Simulation summary

compound  space group  theory  remark  result
GaB2NAs2  P3m1, trigonal  PET-MAD-S 1.6 (machine-learned potential)  -  conventional cell volume (6 atoms) 78.16 Å³
Y2Sc2Ge2N  I4/mmm  BEEF-vdW  -  conventional cell volume 282.0 Å³; number of formula units Z 2
TaRhCoCu  F-43m  GGA-PBEsol  -  unit cell volume 209.5 Å³; number of formula units Z 4
LaAg2SnGe  I4mm, tetragonal  PET-OMAD-S (machine-learned potential)  -  cell volume V 220.2 Å³; number of atoms in the cell 10
Ag3ZnIn2  P4/mmm, tetragonal  GGA-PBEsol  -  cell volume V (Z = 1) 109.4 Å³
Ti2CoNi  P4/mmm, tetragonal  r²SCAN  -  volume of the conventional unit cell 53.40 Å³; number of atoms in the cell 4
Fe2Si3  P-3m1, trigonal  r²SCAN  -  conventional cell volume 58.15 Å³; number of formula units Z 1
CaPdAg4  F-43m, cubic  vdW-DF2  -  volume of the conventional unit cell (24 atoms) 522.0 Å³; volume per atom 21.75 Å³
cubic BaZrO3  Pm-3m  vdW-DF2  -  cell volume 79.00 Å³; number of formula units Z 1
titanite-type CaAlTaO5  -  HSE  -  volume of the unit cell (Z = 4) 405.1 Å³
SbNO  Cc, monoclinic  rev-vdW-DF2  -  cell volume V 236.2 Å³; number of formula units Z 4
SiC  P3m1  WC  -  unit cell volume (6 atoms) 63.02 Å³; volume per atom 10.50 Å³
FeAg2CuO4  P2/m, monoclinic  GGA-PBEsol  doubtful  cell volume V (Z = 1) 91.71 Å³
BaRh2GeAs  Fmm2  HSE  -  cell volume V (Z = 4) 427.2 Å³; volume per atom 21.36 Å³
Ca2Pt6Si  C2/m  PET-OMat-S (machine-learned potential)  -  volume of the conventional unit cell (18 atoms) 324.5 Å³
MoReS3Se  P-6m2, hexagonal  PBE+D3(BJ)  -  cell volume (12 atoms) 210.6 Å³
SiO2  Cc, monoclinic  Vashishta (force field)  -  unit-cell volume 346.2 Å³; number of atoms in the cell 24
Zr2Si  P4/nmm, tetragonal  r²SCAN  -  unit cell volume (Z = 2) 117.8 Å³
CsBrF  I4/mmm, tetragonal  GGA-PBEsol  -  unit cell volume 358.8 Å³; number of atoms in the cell 12
Mg3Au2In3  Pn-3m, cubic  r²SCAN  -  unit cell volume 329.9 Å³; number of atoms in the cell 16; volume per atom 20.62 Å³
KMg4Sb3  R-3m  r2SCAN+rVV10  -  conventional cell volume (hexagonal axes, 24 atoms) 720.2 Å³
YbI2  Pnma  r²SCAN  -  unit cell volume (Z = 4) 462.1 Å³; volume per atom 38.50 Å³
Mg2Cu2SnSb  P-4m2, tetragonal  DFT-LDA  -  unit cell volume (6 atoms) 111.8 Å³; volume per atom 18.63 Å³
PtGe2  Pnnm, orthorhombic  optB88-vdW  -  conventional cell volume (6 atoms) 114.0 Å³